Compound & Symmetry & System & Theory & Remark & Result \\
\hline
TaTeSe & P21/m & - & r2SCAN+rVV10 & - & mean atomic volume 25 A^3/atom \\
orthorhombic Ga5Al3Sb4As4 & Amm2 & -3% uniaxial deformation along [100] & B1WC & - & computed band-gap energy 0.8 eV \\
monoclinic Li4RhHfO6 & C2 & - & r2SCAN shifted to the HSE06 gap & - & n at 589 nm along the indicatrix axis 25° from the crystallographic c axis 1.63; principal refractive index at 589 nm (38° from b) 1.93; refractive index at 589 nm in a direction 44° from the a axis 2.76 \\
monoclinic Sr3LaCo2O8 & Cm & - & r2SCAN+U & - & ⟨q_Bader⟩(Sr) 1.59 e; ⟨q_Bader⟩(La) 2.11 e; ⟨q_Bader⟩(Co) 1.67 e; ⟨q_Bader⟩(O) -1.28 e \\
hexagonal HfZrSbAs & P63mc & - & r2SCAN & - & Hf 5d partial density of states at the Fermi level per eV per Hf atom 0.40; Zr 4d partial density of states at the Fermi level per eV per Zr atom 0.51; Sb 5s partial density of states at the Fermi level per eV per Sb atom 0.005; Sb 5p partial density of states at the Fermi level per eV per Sb atom 0.035; As 4s partial density of states at the Fermi level per eV per As atom 0.001; As 4p partial density of states at the Fermi level per eV per As atom 0.023 \\
barium chlorapatite (Ba5(PO4)3Cl) & - & - & r2SCAN & without LO-TO splitting & highest-frequency Γ mode without LO–TO splitting 1075 cm-1 \\
tetragonal Nb4O5 (100) deposited on cubic zinc sulfide (110) & - & - & r2SCAN+rVV10 & - & shortest nearest-neighbour distance across the interface 1.90 angstrom; interfacial dipole -0.495 eV \\
hexagonal Cr2Co3Ir3 & P-6m2 & - & r2SCAN & - & absolute local spin moment on Co including SOC 1.92 Bohr magnetons; absolute local spin moment on Ir including SOC 0.51 Bohr magnetons; total spin moment M_spin with spin–orbit coupling (SOC) 1.41 μB per formula unit \\